1. Sn2CaRb2Se4 in C2/m, #12: r2SCAN+rVV10 unit cell volume (18 atoms) 561.8 Å³, volume per atom 31.21 Å³
2. RhSCl in P63mc, #186: r2SCAN+rVV10 cell volume 114.1 Å³, number of formula units Z 2
3. ScRb3F6 in Fm-3m, #225: PBE0 unit cell volume (40 atoms) 810.4 Å³, volume per atom 20.26 Å³
4. GaNiYGe2 in Cmmm, #65: DFT (r2SCAN) volume of the conventional unit cell (Z = 4) 359.6 Å³, volume per atom 17.98 Å³
5. InB2N3 in Fmm2, #42: r2SCAN+rVV10 unit cell volume 259.6 Å³, number of formula units Z 4, volume per atom 10.82 Å³
6. SnInGd2Li2 in P-6m2, #187: DFT (r2SCAN) unit cell volume (6 atoms) 145.1 Å³, volume per atom 24.19 Å³
7. Si3C in P-4m2, #115: DFT (r2SCAN) volume of the unit cell (4 atoms) 58.73 Å³, volume per atom 14.68 Å³
8. L12 Ni3Sn in Pm-3m: DFT-PBEsol cell volume (4 atoms) 49.74 Å³, volume per atom 12.43 Å³
9. Pt4Ti3 in R-3, #148: DFT (r2SCAN) cell volume V (hexagonal axes, 42 atoms) 659.4 Å³
10. TiSe2 in Pbca, #61: hybrid DFT (HSE06) unit cell volume (24 atoms) 479.5 Å³
11. Bi2Na in Fd-3m, #227: DFT (r2SCAN) volume of the conventional unit cell (24 atoms) 824.2 Å³
12. Ag2BrCl3 in Pm, #6: r2SCAN+D3(BJ) volume of the unit cell 148.3 Å³, number of formula units Z 1
13. SnNi2O4 in Fd-3m, #227: r2SCAN+U+rVV10 unit cell volume (56 atoms) 619.4 Å³, volume per atom 11.06 Å³
14. MoSnInYS8 in I-4m2, #119: DFT (LDA) cell volume 578.2 Å³, number of formula units Z 2
15. SnCoDy in Pnma, #62: DFT (r2SCAN) cell volume (Z = 4) 250.3 Å³
16. double perovskite ScNaCs2Cl6 in Fm-3m, #225: PET-OMat-S (machine-learned potential) unit cell volume 1215 Å³, number of formula units Z 4, volume per atom 30.36 Å³